DFT results

cubic Ag2AlTi (Fm-3m, #225)
functional: mBEEF
volume of the unit cell (Z = 4): 260.3 Å³